compound  symmetry  case  functional  result  experiment
Hg<sub>2</sub>RhSeF<sub>5</sub>  Cm, No. 8  -  r2SCAN+D4  ρ 7.42 g/cm3; energy above the lowest-energy combination of other phases 66 meV/atom  -
NiAs-type ScTe  P63/mmc  -  DFT-PBE  ρ 5.56 g/cm3; energy above the lowest-energy combination of other phases -96 meV/atom; cohesive energy 4.44 eV atom⁻¹; N(E<sub>F</sub>) 0.79 per eV per atom  density 5.65 g/cm³ (hexagonal, 298 K)
orthorhombic BiAl4Se5  Amm2  -  r2SCAN+rVV10  ΔE<sub>f</sub> -0.81 eV atom⁻¹  -
rock-salt BaTe  Fm-3m  -0.75% uniaxial strain along [001]  GW (G0W0 from PBE)  calculated minimum vertical band gap 2.824 eV  -